DFT results

Formula, Symmetry, Theory, Result
MgGeO2, P4mm, rev-vdW-DF2, cell volume 62.15 Å³; number of atoms in the cell 4
C6H8N2, "P2_1/c, #14", rVV10, cell volume (Z = 2) 275.0 Å³
CrMo2HfN4, "P3m1, #156", PBEsol, cell volume (8 atoms) 78.63 Å³
NiGdGe, "Pnma, #62", r2SCAN, cell volume 216.0 Å³; number of atoms in the cell 12; volume per atom 18.00 Å³
NpAg2Se3, "P31m, #157", r2SCAN+rVV10, cell volume 308.9 Å³; number of formula units Z 2
chalcopyrite ZnGeAs2, I-42d, r2SCAN, cell volume 360.8 Å³; number of formula units Z 4
ZrLa2Ca, "P-3m1, #164", PBEsol, cell volume 128.0 Å³; number of atoms in the cell 4
quaternary Heusler CoFeRuSi, -, PBEsol, cell volume (16 atoms) 186.3 Å³
B2 CsI, -, LDA, cell volume (Z = 1) 85.79 Å³; volume per atom 42.89 Å³
CuAu-ordered InCuTe2, -, PET-MAD-S 1.6 (machine-learned potential), cell volume 121.3 Å³; number of atoms in the cell 4; volume per atom 30.31 Å³
Cr6RuPdN2, P4/mmm, PBE, cell volume 113.4 Å³; number of formula units Z 1
Eu2H5, "I4_1/amd, #141", r2SCAN, cell volume 324.2 Å³; number of formula units Z 4
ZrHfSiGeO8, "I-4m2, #119", optB88-vdW, cell volume 277.3 Å³; number of formula units Z 2; volume per atom 11.55 Å³
Sn4Ge, "I4/m, #87", MACE-MPA-0 (machine-learned potential), cell volume 258.2 Å³; number of formula units Z 2; volume per atom 25.82 Å³
Al7Ga8Ag16PrSe32, "P-4, #81", HSEsol, cell volume (64 atoms) 1567 Å³
Sr5GeP2, "P2_1/c, #14", r2SCAN, cell volume 1059 Å³; number of formula units Z 4
LaGaN2, P3121, PBEsol, cell volume (Z = 3) 179.1 Å³
Be2ZnSe3, "Imm2, #44", r2SCAN+rVV10, cell volume (Z = 2) 224.5 Å³
CsCl-type RhMg, -, optB88-vdW, cell volume (2 atoms) 30.65 Å³; volume per atom 15.32 Å³
Zn2Al3InSi2N8, C2, HSE06, cell volume (32 atoms) 348.2 Å³
Sn2C, "I4_1/amd, #141", PBE+D3(BJ), cell volume (Z = 4) 220.6 Å³
SnZnO2, "Pmm2, #25", PBE+D3(BJ), cell volume 261.8 Å³; number of atoms in the cell 16
ordered MgTe0.25Se0.5S0.25, "P-4m2, #115", r2SCAN, cell volume 216.0 Å³; number of atoms in the cell 8; volume per atom 27.00 Å³
Li3B5O10H2, "P4_12_12, #92", r2SCAN, cell volume (80 atoms) 676.0 Å³
ordered AlGe0.5Si0.5, "Cm, #8", PBEsol, cell volume 137.7 Å³; number of atoms in the cell 8
Cu3Pd3B, "Fd-3m, #227", r2SCAN, cell volume (112 atoms) 1381 Å³
CSi3, P3m1, GFN1-xTB (tight binding), cell volume 65.14 Å³; number of formula units Z 1
HfAl2BaO6, "Imm2, #44", LDA, cell volume (20 atoms) 211.0 Å³
NbZrHf2N4, "Pmmm, #47", HSE06, cell volume 91.02 Å³; number of formula units Z 1
Sn2Cu3Ag3, "Pm, #6", PBEsol, cell volume (8 atoms) 128.7 Å³; volume per atom 16.08 Å³
WHfN2, "P3m1, #156", PBE, cell volume (Z = 4) 176.8 Å³; volume per atom 11.05 Å³
NiLa2P2, "P6_3/mmc, #194", r2SCAN, cell volume 224.7 Å³; number of atoms in the cell 10; volume per atom 22.47 Å³